When Y2Mn3NiSi4 [#115] is calculated with PBEsol (remark: another spin order may be lower), the magnetic moment per formula unit is 3.06 μB.
We ran r2SCAN on CaCO3 [#11] and found that its net moment is 0.00 μB/formula unit.
When Cu2UO2(PO4)2 [#12] is calculated with r2SCAN, the net magnetic moment is 0.00 μB/formula unit.
We ran r2SCAN on Hf2TiCrN4 [#74] (remark: another spin order may be lower) and found that its total magnetic moment is 2.06 μB/formula unit.
When infinite-layer SrFeO2 [P4/mmm] is calculated with PBE, the magnetic moment is 3.10 μB/formula unit.
We ran r2SCAN on DyCu2Al5 [#71] (remark: 4f moments left out) and found that its total spin moment is 0.00 μB per formula unit.
When GeSi [#187] is calculated with r²SCAN+rVV10, the net moment is 0.00 μB/formula unit.
When ZnZrN2 [I41/amd] is calculated with r2SCAN, the magnetic moment is 0.00 μB per formula unit.
We ran r2SCAN on LiLuPb [#189] and found that its magnetic moment is 0.00 μB per formula unit.
We ran r²SCAN+rVV10 on LiGdHg4Cd6Te6Se6 [#1] (remark: the magnetic order is undecided) and found that its total magnetic moment is 7.00 μB/formula unit.
When CaFeHfSb2(PO4)6 [R3] is calculated with r²SCAN+U (remark: the magnetic order is undecided), the net magnetic moment per formula unit is 4.00 μB.
When LaInTeO6 [#163] is calculated with r2SCAN, the net magnetic moment is 0.00 μB per formula unit.
We ran HISS on Mn3Cu4Ge2 [#189] and found that its total spin moment per formula unit is 11.92 μB.
We ran r²SCAN+rVV10 on Cu2Mo2Te5 [P312] and found that its total spin moment is 0.00 μB/formula unit.
We ran r²SCAN+rVV10 on Fr2VSeS2 [C2/m] and found that its net magnetic moment is 0.00 μB/formula unit.
We ran r²SCAN+rVV10 on SrAl2P2 [P63/mmc] and found that its total spin moment is 0.00 μB per formula unit.